Simulation summary

MnRu2PdCo2 (space group P4mm)
functional: HSEsol
remark: not the ground state
total magnetic moment per formula unit: 11.50 μ_B

CaCoO3 (space group P-1)
functional: r²SCAN+U
total magnetic moment per formula unit: 0.00 μ_B

Heusler VCo₂Ga
functional: r²SCAN
total magnetic moment per formula unit: 2.0 μ_B

Mg₃Zn₂O₅ (space group Immm)
functional: r²SCAN
total magnetic moment per formula unit: 0.00 μ_B

Ru₆SiSb (space group P4/mmm)
functional: GGA-PBEsol
total magnetic moment per formula unit: 0.01 μ_B

Fe₁₄CoRu (space group Cmmm)
functional: r²SCAN
total magnetic moment per formula unit: 40.34 μ_B

LiLa₂Cr₃O₆(CO₃)₂ (space group P1̄)
functional: r²SCAN
remark: the magnetic order is undecided
total magnetic moment per formula unit: 0.00 μ_B

Ba₂YMoO₆ (space group P2₁/c)
functional: r²SCAN+U
total magnetic moment per formula unit: 1.0 μ_B